Calculated properties

[r2SCAN+rVV10] triclinic C₂₁H₁₄N₄ (space group P1̄): electron density of states mass = 5.2 m_e, effective density of conduction states at 300 K = 3e+20 per cm³, distance to the next conduction band = 0.01 eV, hole mass = 8.2 m_e, hole density of states mass = 5.8 m_e, effective density of valence states at 300 K = 3.5e+20 per cm³
[r2SCAN+rVV10] P63mc MgTe(11-20) on Pm-3m SrTiO3(100): work of separation = 0.848 J/m², shortest distance across = 2.14 Å, interface dipole = 1.82 eV
[PBEsol] orthorhombic WRh₂Co (space group Ama2): theoretical band gap = 0.00 eV
[r2SCAN+rVV10] C10H12N4O5S (space group P1): elastic constant (C11) = 28.6 GPa, elastic constant (C12) = 21.8 GPa, elastic constant (C13) = 10.8 GPa, elastic constant (C22) = 30.5 GPa, elastic constant (C23) = 10.3 GPa, elastic constant (C33) = 41.2 GPa
[r2SCAN+rVV10 shifted to the HSE06 gap] C14H22Cl4N4 (space group P-1): refractive index at 589 nm (at 48° from c) = 1.59, refractive index at 589 nm (at 47° from b) = 1.81, refractive index at 589 nm (at 43° from c) = 1.83
[r2SCAN] monoclinic Mo₂Ni₅Pt₂ (space group C2/m): width of hyperbolic range = 0.00 eV, mean interband ε2 from 800 to 2500 nm = 68
[HSE06] tetragonal Al₂GeSe (space group I4̄2d), holmium incorporated on the aluminum sublattice (Ho_Al) (remark: further charges may be stable; 4f levels left out): transition level above valence band (+2/0) = 0.40 eV, transition level below conduction band (+2/0) = 1.42 eV
[r2SCAN] rhombohedral Mg₄Ag₂Ga (space group R3̄m): mean Bader basin volume (Mg) = 7.7 Å³, mean Bader basin volume (Ag) = 40.0 Å³, mean Bader basin volume (Ga) = 29.4 Å³
[PBEsol] tetragonal Ba₂PdAu₃Ga₄ (space group P4̄m2): density of states within about 0.2 eV of the Fermi level = 0.508 states/eV per atom
[r2SCAN+rVV10] triclinic C₁₈H₁₄F₄I₂N₂S₂ (space group P1̄): elastic constant (C45) = 2.0 GPa, elastic constant (C46) = -0.5 GPa, elastic constant (C56) = -0.4 GPa
[PBEsol] Ba2NiGa (space group R3m): shear modulus = 4 GPa, Young's modulus = 11 GPa
[r2SCAN+rVV10] amorphous In59Sn31Zn10 oxide (remark: a learned potential made the glass; this method failed its lab check; its conductivities tend to be low): Allen-Feldman thermal conductivity (100 K) = 0.455 W/(m K), Allen-Feldman thermal conductivity (150 K) = 0.595 W/(m K), Allen-Feldman thermal conductivity (200 K) = 0.692 W/(m K), Allen-Feldman thermal conductivity (250 K) = 0.758 W/(m K), Allen-Feldman thermal conductivity (400 K) = 0.859 W/(m K), Allen-Feldman thermal conductivity (500 K) = 0.889 W/(m K)
[r2SCAN] orthorhombic Ca₃Rh₃Zn (space group Cmcm): absorption of a small sphere in water (400 to 700 nm) = 18 μm²/μm³, absorption of a small sphere in water (700 to 1350 nm) = 5.0 μm²/μm³
[HSE06] hexagonal NbW₄CrN₆ (space group P6̄m2), spins antiparallel between neighbouring (0001) planes: magnetic moment = 0.00 μB per atom
[r2SCAN] (0001) rhombohedral MgVO₃ surface (space group R3̄): surface energy = 1.21 J/m²
[PBEsol] hexagonal ordered TaAs₀.₄P₀.₆ (space group P6̄m2): bulk modulus = 204 GPa
[r2SCAN+rVV10] CaRhBi (space group Pnma), (100) surface: work function = 4.10 eV
[LDA] Sr2ZnSi3 (space group Cm) (remark: doubtful: it includes the strain energy of another functional's geometry): formation energy = -0.37 eV per atom
[r2SCAN] orthorhombic Gd₂Co₂Hg (space group Cmmm): reflectance (450 nm) = 48 %, reflectance (550 nm) = 52 %, reflectance (633 nm) = 51 %, reflectance (650 nm) = 51 %
[r2SCAN] orthorhombic Y₃Co₃Zn (space group Cmcm) (remark: metallic, and in good metals electrons carry most of the heat): bulk over shear modulus = 2.81, longitudinal sound speed = 4.41 km/s, transverse sound speed = 2.17 km/s, mean sound speed = 2.43 km/s, Debye temperature = 271 K, minimum lattice thermal conductivity = 0.68 W/(m K)
[r2SCAN with hybrid band edges] amorphous Sn0.8Al0.2O1.9 on 4H-SiC (remark: a learned potential made the glass): hole barrier = 2.181 eV
[r2SCAN] monoclinic Au₂ZnGa (space group C2/c): electrons per atom (filled shells, Au 5d) = 9.7, band centre from the Fermi level (filled shells, Au 5d) = -4.94 eV, electrons per atom (filled shells, Zn 3d) = 10, band centre from the Fermi level (filled shells, Zn 3d) = -7.63 eV, electrons per atom (filled shells, Ga 4s) = 1.5, band centre from the Fermi level (filled shells, Ga 4s) = -6.28 eV
[r2SCAN+rVV10 with HSE06 band edges] CaO₂(001) [I4/mmm]/InP(110) [F4̄3m]: valence offset (film less substrate) = -1.54 eV, conduction offset (film less substrate) = 2.19 eV
[HSE06] glassy Hf₁₆.₆₇O₆₆.₆₇Si₁₆.₆₇, interstitial platinum (Ptᵢ), site-averaged (remark: this method missed its lab check; a learned potential made the glass; often inside a band): vertical level above valence band (charge +2 to +3) = -0.71 eV, vertical level below conduction band (charge +2 to +3) = 6.66 eV
[PBEsol] monoclinic LaHf₂Cd₃In₆ (space group C2/m), fixed LaHf₂Zn₃In₆ cell: lowest optical phonon at the zone centre (negative if imaginary) = 67.11 cm⁻¹
[r2SCAN] triclinic Rb₂B₄O₅(OH)₄·H₂O (space group P1̄): energy above hull = 0.0 meV/atom, cohesive energy = 5.08 eV/atom, density = 2.65 g/cm³
[r2SCAN] Ru2O5 (space group C2/c): mean Bader charge (Ru) = 2.13 e, mean Bader charge (O) = -0.85 e
[r2SCAN+SOC] orthorhombic Ca₂PdF₆ (space group Cmce) (remark: The undoped crystal's own electrons and holes change the coefficient by 10 μV/K or more up to 10¹⁸ per cm³ at 900 K, and the second set's often at heavier doping and lower temperature too. Those values hang on the gap, and on giving electrons and holes the same relaxation time. r2SCAN usually makes a gap too narrow. HSE06 gives these bands a gap of 3.76 eV; The holes are so heavy that they may hop rather than move in bands, which the calculation assumes): undoped Seebeck coefficient with scattering by density of states (900 K) = -848 μV/K
[r2SCAN] HfZrP2 (space group P-3m1): colour CIELAB (L*) = 77, colour CIELAB (a*) = -2, colour CIELAB (b*) = 11, colour CIELAB (C*) = 11
[HSE06] cubic Li₆ZnBr₈ (space group Fm3̄m): theoretical band gap = 4.68 eV
[PET-OMat-S (machine-learned potential)] ThSi2-type yttrium disilicide (space group I4₁/amd), uniaxial [100] strain of +3%, laterally clamped: energy relative to the unstrained cell = 5.067 meV/atom, uniaxial stress, positive in tension = 2.671 GPa
[rev-vdW-DF2] hexagonal HfS₂ (hafnium disulfide) (space group P6₃/mmc): energy relative to the Fd-3m structure = 208.7 meV/atom